Formula	Symmetry	Method	Result
HfAg	P4/nmm	r2SCAN meta-GGA	a-axis resistivity at room temperature 15 micro-ohm cm; c-axis resistivity at room temperature 22 micro-ohm cm
Ti-W compound TiW7	P4/mmm, #123	r2SCAN meta-GGA	a-axis resistivity at room temperature 5.4 micro-ohm cm; c-axis resistivity at room temperature 5.2 micro-ohm cm
ScPd6Sb (scandium palladium antimonide)	P4/mmm, #123	PBEsol with spin–orbit coupling	a-axis resistivity at room temperature 26 micro-ohm cm; c-axis resistivity at room temperature 30 micro-ohm cm
GdIr3B2 (gadolinium iridium boride)	P6/mmm, #191	DFT (PBEsol)	a-axis resistivity at room temperature 76 micro-ohm cm; c-axis resistivity at room temperature 22 micro-ohm cm
cuprostibite (dicopper antimonide)	-	PBEsol with spin–orbit coupling	a-axis resistivity at room temperature 8.9 micro-ohm cm; c-axis resistivity at room temperature 11 micro-ohm cm
La-Pd-Al compound LaPd2Al3	P6/mmm, #191	r2SCAN meta-GGA	a-axis resistivity at room temperature 16 micro-ohm cm; c-axis resistivity at room temperature 14 micro-ohm cm
Ho-Zn compound HoZn3	Pnma, #62	r2SCAN meta-GGA	a-axis resistivity at room temperature 34 micro-ohm cm; resistivity ρ_b at room temperature 28 micro-ohm cm; c-axis resistivity at room temperature 50 micro-ohm cm
Y-Ni-Cu compound YNi2Cu3	P6/mmm, #191	r2SCAN meta-GGA	a-axis resistivity at room temperature 10 micro-ohm cm; c-axis resistivity at room temperature 8.6 micro-ohm cm